At the r²SCAN level, the 193Ir nuclear gamma resonance (NGR) spectrum of tetragonal LaIrAsF (space group #129) shows an isomeric shift of iridium referred to Ir metal of -0.85 mm/s. According to r²SCAN, the 193Ir Mössbauer spectrum of Y3IrC4 (space group C2/m) has an isomeric shift of iridium referred to Ir metal of 1.80 mm/s. According to r²SCAN, the 193Ir Mössbauer spectrum of TiIrAl (space group P63/mmc) has an isomeric shift of iridium referred to Ir metal of 1.04 mm/s. At the r²SCAN level, the 193Ir nuclear gamma resonance (NGR) spectrum of rhombohedral K4Rh3IrS8 (space group #166) shows an isomeric shift of iridium referred to Ir metal of -0.87 mm/s. According to r²SCAN, the 193Ir nuclear gamma resonance (NGR) spectrum of tetragonal Hf2Fe2CoIrAl2 (space group #115) has an isomeric shift of iridium referred to Ir metal of 0.85 mm/s. According to r²SCAN, the 193Ir nuclear gamma resonance (NGR) spectrum of orthorhombic Nb14IrPd (space group #65) has an isomeric shift of iridium referred to Ir metal of 1.75 mm/s. According to r²SCAN, the 193Ir nuclear gamma resonance (NGR) spectrum of tetragonal Ir4Zn2GaGe (space group #123) has an isomeric shift of iridium referred to Ir metal of -1.31 mm/s.